DFT results

r2SCAN+rVV10 run on PrAgSb2 (P4/nmm) finished: modulus of rigidity (G) = 35.4 GPa, Young's modulus (Y) = 91.1 GPa, Poisson coefficient = 0.29, calculated density = 7.94 g/cm³, bulk modulus = 69.9 GPa, universal anisotropy index A^U = 0.34
DFT-r2SCAN run on Ba2InGa3Ge4 (No. 115) finished: modulus of rigidity (G) = 17.6 GPa, Young's modulus (Y) = 47.4 GPa, Poisson coefficient = 0.35, calculated density = 6.14 g/cm³, bulk modulus = 52.4 GPa, universal anisotropy index A^U = 6.2
DFT-r2SCAN run on ScNbSi2O8 (No. 119) finished: modulus of rigidity (G) = 112 GPa, Young's modulus (Y) = 288 GPa, Poisson coefficient = 0.29, calculated density = 4.29 g/cm³, bulk modulus = 228 GPa, universal anisotropy index A^U = 0.74
DFT-r2SCAN run on Mo2Ir2PtB5 (No. 44) finished: modulus of rigidity (G) = 156 GPa, Young's modulus (Y) = 398 GPa, Poisson coefficient = 0.27, calculated density = 12.8 g/cm³, bulk modulus = 292 GPa, universal anisotropy index A^U = 0.06
r2SCAN+U+rVV10 run on KFeCl4 (Pnna) finished: modulus of rigidity (G) = 6.5 GPa, Young's modulus (Y) = 16.9 GPa, Poisson coefficient = 0.30, calculated density = 2.35 g/cm³, bulk modulus = 14.0 GPa, universal anisotropy index A^U = 1.3
DFT-r2SCAN run on CaZn4Ga3 (No. 123) finished: modulus of rigidity (G) = 29.3 GPa, Young's modulus (Y) = 76.8 GPa, Poisson coefficient = 0.31, calculated density = 5.83 g/cm³, bulk modulus = 67.7 GPa, universal anisotropy index A^U = 0.43
r2SCAN+U+rVV10 run on CuGa2(SeO3)4 (No. 14) finished: modulus of rigidity (G) = 20 GPa, Young's modulus (Y) = 49 GPa
DFT-r2SCAN run on CsNb4O10 (No. 12) finished: modulus of rigidity (G) = 22 GPa, Young's modulus (Y) = 55 GPa
DFT-r2SCAN run on NiCu3 (No. 221) finished: modulus of rigidity (G) = 59 GPa, Young's modulus (Y) = 159 GPa
DFT-r2SCAN run on Ta11W (No. 65) finished: modulus of rigidity (G) = 68.3 GPa, Young's modulus (Y) = 185 GPa, Poisson coefficient = 0.35, calculated density = 16.9 g/cm³, bulk modulus = 209 GPa, universal anisotropy index A^U = 0.05
DFT-r2SCAN run on Mn3Ni (No. 123) finished: modulus of rigidity (G) = 39 GPa, Young's modulus (Y) = 104 GPa
DFT-r2SCAN run on La3AgSnS7 (No. 173) finished: modulus of rigidity (G) = 29.6 GPa, Young's modulus (Y) = 76.3 GPa, Poisson coefficient = 0.29, calculated density = 5.00 g/cm³, bulk modulus = 60.7 GPa, universal anisotropy index A^U = 0.40; vs observed: density 5.158 g/cm³ (hexagonal, X-ray density)
DFT-r2SCAN run on K2VO2(PO4) (No. 14) finished: modulus of rigidity (G) = 12.8 GPa, Young's modulus (Y) = 32.5 GPa, Poisson coefficient = 0.27, calculated density = 2.63 g/cm³, bulk modulus = 22.9 GPa, universal anisotropy index A^U = 0.46
r2SCAN+rVV10 run on MgPtTe2 (No. 71) finished: modulus of rigidity (G) = 20.4 GPa, Young's modulus (Y) = 49.8 GPa, Poisson coefficient = 0.22, calculated density = 7.33 g/cm³, bulk modulus = 24.7 GPa, universal anisotropy index A^U = 3.5
DFT-r2SCAN run on AlSn2NbO6 (No. 146) finished: modulus of rigidity (G) = 24 GPa, Young's modulus (Y) = 57 GPa
r2SCAN+rVV10 run on HgCd2ZnSe4 (No. 82) finished: modulus of rigidity (G) = 17 GPa, Young's modulus (Y) = 46 GPa